DFT results

compound  space group  method  conventional cell volume [Å³]  number of formula units Z
Sn4SeTe3  P2/c  PBEsol  477.1  2